Q: What does r2SCAN+U give for trigonal strontium iron tin oxide Sr3Fe2SnO9 in P-3m1, no. 164?
A: The reflectivity at 450 nm is 21 %, the reflectivity at 550 nm is 12 %, the reflectivity at 633 nm is 19 % and the reflectivity at 650 nm is 22 %.

Q: What does r2SCAN+rVV10 give for MoGe3P5 in P-3?
A: The magnetic moment is 0.00 μ_B/atom.

Q: What does DFT (PBEsol) give for neutral Pt on the Zn site in tetragonal Pt-Pd-Zn compound PtPd9Zn2 in P4/mmm, no. 123 (48-atom cell, from the pure elements)?
A: The energy of formation is 1.08 eV.

Task: estimate the DFT (r2SCAN) result for orthorhombic Y-Sc-Cu compound Y5ScCu6 in Immm, no. 71.
Answer: ρλ along the worst axis 14.0 ×10⁻¹⁶ Ω m²